Within PET-OMat-S (machine-learned potential), IrNiSi2 in Pmc21 is found to have a unit cell volume (8 atoms) of 106.5 Å³.
TiZrSe₃Te in Cm was studied in r²SCAN+rVV10, where its unit cell volume equals 304.7 Å³ and its number of atoms in the cell equals 12.
Ni₂CaAs₂ in I4/mmm was studied in PBEsol, where its conventional cell volume (Z = 2) equals 159.9 Å³.
Within r2SCAN, SnGaIr₂La in P4/nmm is found to have a unit-cell volume of 205.0 Å³ and a number of formula units Z of 2.
Bi₂Pd₈PtNi in C2/m was studied in PET-MAD-S 1.6 (machine-learned potential), where its volume of the conventional unit cell (Z = 2) equals 387.9 Å³ and its volume per atom equals 16.16 Å³.
Within PBEsol, Mg₃Ba₂Sb₂O₂ in I4/mmm is found to have a unit cell volume of 400.6 Å³ and a number of formula units Z of 2.
Sr2BiTaO6 in P4/mmm was studied in PW91, where its unit cell volume equals 158.3 Å³ and its number of atoms in the cell equals 10.
Within BEEF-vdW, Ga2NP in P3m1 is found to have a unit cell volume (8 atoms) of 130.2 Å³.
LiK₂AsO₄ in Pbca was studied in r2SCAN, where its unit cell volume equals 1057 Å³ and its number of formula units Z equals 8.
Within r2SCAN, Ca2VO4 in I4/mmm is found to have a volume of the unit cell of 165.6 Å³ and a number of formula units Z of 2.
Ba2Ta2O7 in Cmcm was studied in HSE06, where its unit cell volume equals 653.4 Å³, its number of formula units Z equals 4 and its volume per atom equals 14.85 Å³.
Mg₃₅PrB₇₂ in P6/mmm was studied in r2SCAN, where its unit cell volume (Z = 1) equals 1048 Å³.
KGeO(PO4) in Pna21 was studied in HSEsol, where its unit cell volume equals 784.6 Å³ and its number of formula units Z equals 8.
Within PBEsol, W₄La₂Si₃GeC₂ in I4mm is found to have a unit cell volume of 388.3 Å³, a number of formula units Z of 2 and a volume per atom of 16.18 Å³.
Zn₅S₃Se₂ in R3m was studied in PBEsol, where its volume of the conventional unit cell (hexagonal axes) equals 614.4 Å³, its number of formula units Z equals 3 and its volume per atom equals 20.48 Å³.
Within r2SCAN, Y₂B₄C in Immm is found to have a unit cell volume of 163.1 Å³, a number of atoms in the cell of 14 and a volume per atom of 11.65 Å³.